zinc germanium arsenide (P-4m2) | PET-MAD-S 1.6 (machine-learned potential) | energy per atom referenced to the I-42d structure 17.42 meV/atom